First-principles data

intermetallic Ho5Tl3 (space group P6_3/mcm) by r²SCAN (remark: 4f moments left out) -> net moment per formula unit 0.00 μB
Ag5BiO4 (silver bismuth oxide) (space group P2_1/c) by HSE -> net moment per formula unit 0.00 μB
CoNiAuCuN (space group Pmmm) by LAK (remark: another spin order may be lower) -> net moment per formula unit 1.95 μB
Rb2FeF6 (rubidium iron fluoride) (space group I4/mmm) by HSE -> net moment per formula unit 0.00 μB